Simulation summary

[r2SCAN with spin–orbit coupling] V₂Pd₉Ga (P4/mmm): magnetocrystalline anisotropy energy per unit volume = -0.15 MJ/m³, magnetocrystalline energy = -0.083 meV per magnetic atom
[r2SCAN with spin–orbit coupling] V8Ga3 (C2/m): magnetocrystalline anisotropy energy per unit volume = 0.066 MJ/m³, magnetocrystalline energy = 0.010 meV per magnetic atom
[r2SCAN with spin–orbit coupling] VPdPt₂ (P4/mmm): magnetocrystalline anisotropy energy per unit volume = -2.18 MJ/m³, magnetocrystalline energy = -0.80 meV per magnetic atom, spin magnetization = 0.27 T
[r2SCAN with spin–orbit coupling] La₁₂Co₆Sn (Im3̄): magnetocrystalline anisotropy energy per unit volume = 0.071 MJ/m³, magnetocrystalline energy = 0.039 meV per magnetic atom
[r2SCAN with spin–orbit coupling] Ti₅Sb₃ (P6₃/mcm): magnetocrystalline anisotropy energy per unit volume = 0.14 MJ/m³, magnetocrystalline energy = 0.043 meV per magnetic atom, spin magnetization = 0.12 T
[r2SCAN with spin–orbit coupling] La₃MnAl₃Si₂ (P6̄2m): magnetocrystalline anisotropy energy per unit volume = -0.059 MJ/m³, magnetocrystalline energy = -0.074 meV per magnetic atom
[r2SCAN with spin–orbit coupling] Ti2Mn2C3 (C2/m): magnetocrystalline anisotropy energy per unit volume = 0.43 MJ/m³, magnetocrystalline energy = 0.099 meV per magnetic atom
[r2SCAN with spin–orbit coupling] AgCuFeO₄ (C2/m): magnetocrystalline anisotropy energy per unit volume = 1.44 MJ/m³, magnetocrystalline energy = 0.74 meV per magnetic atom